With rVV10, we obtain for SrMo2Si2C (P4/mmm, no. 123) a unit cell volume (6 atoms) of 101.6 Å³.

Calculations on Al2Ga2NAs3 (Pmm2, no. 25) with LDA yield a unit cell volume of 150.2 Å³, a number of formula units Z of 1 and a volume per atom of 18.78 Å³.

Calculations on Li2CuSn (F-43m) with r2SCAN+rVV10 yield a unit cell volume of 241.9 Å³, a number of formula units Z of 4 and a volume per atom of 15.12 Å³.

With r2SCAN+rVV10, we obtain for SiSn (Imm2) a unit cell volume of 226.6 Å³, a number of atoms in the cell of 8 and a volume per atom of 28.33 Å³.

Calculations on δ-LiAlO2 with r2SCAN yield a unit cell volume (16 atoms) of 124.0 Å³.

Calculations on VMo5 (Cmmm, no. 65) with LDA yield a unit cell volume (12 atoms) of 176.1 Å³.

Calculations on MgInAlO4 (R3m) with PET-MAD-S 1.6+D3(BJ) (machine-learned potential) yield a unit cell volume (hexagonal axes, Z = 3) of 231.7 Å³.

Calculations on K2UTe2Se (C2/m, no. 12) with r2SCAN+rVV10 yield a unit cell volume (Z = 4) of 834.2 Å³.

With MACE-MPA-0+D3(BJ) (machine-learned potential), we obtain for La2SO6 (C2/c, no. 15) a unit cell volume of 490.7 Å³ and a number of atoms in the cell of 36.

Calculations on orthorhombic Bi2SiO5 (Cmc2_1, no. 36) with r2SCAN yield a unit cell volume (32 atoms) of 446.7 Å³.

With rev-vdW-DF2, we obtain for Zr2SSe3 (P3m1, no. 156) a unit cell volume of 146.6 Å³ and a number of formula units Z of 1.

Calculations on NpSn3 (P4/mmm, no. 123) with BEEF-vdW yield a unit cell volume (4 atoms) of 104.0 Å³.

Calculations on Mn2Fe(PO4)3 (Pm, no. 6) with r2SCAN+U yield a unit cell volume (Z = 4) of 823.7 Å³.

Calculations on V8Rh (I4/mmm, no. 139) with r2SCAN yield a unit cell volume (Z = 2) of 237.8 Å³ and a volume per atom of 13.21 Å³.

Calculations on orpiment (As2S3) (P2_1/c, no. 14) with PBE+D3 yield a unit cell volume of 439.6 Å³, a number of formula units Z of 4 and a volume per atom of 21.98 Å³.

With PBE, we obtain for SrHf7 (Pmm2) a unit cell volume (Z = 1) of 193.7 Å³.

Calculations on AlB2-type CrB2 with PBEsol yield a unit cell volume of 22.18 Å³ and a number of formula units Z of 1.

Calculations on IrCoAl2 (P4/mmm, no. 123) with MACE-MPA-0 (machine-learned potential) yield a unit cell volume of 50.76 Å³ and a number of atoms in the cell of 4.

With r2SCAN, we obtain for ZrCo6Sn6 (P6/mmm, no. 191) a unit cell volume of 212.0 Å³ and a number of atoms in the cell of 13.

With PET-OMat-S (machine-learned potential), we obtain for FeSi-type OsSi (P213) a unit cell volume (8 atoms) of 110.2 Å³.

With HSE06, we obtain for CsTi2O4F (Pna21) a unit cell volume (Z = 8) of 1059 Å³ and a volume per atom of 16.54 Å³.

With r2SCAN+rVV10, we obtain for KAsF6 (R-3, no. 148) a unit cell volume (hexagonal axes, Z = 9) of 1244 Å³ and a volume per atom of 17.28 Å³.

With PBEsol, we obtain for HfBi2 (P4/nmm) a unit cell volume of 157.9 Å³ and a number of formula units Z of 2.

Calculations on GeTeS4 (Pbca) with r2SCAN+rVV10 yield a unit cell volume of 1177 Å³ and a number of formula units Z of 8.